Computed values

Compound & Symmetry & Case & Method & Average volume per atom [Å³ per atom] \\
\hline
LaAuGa2 & Cmcm & no spin & r2SCAN+rVV10 & 20.6 \\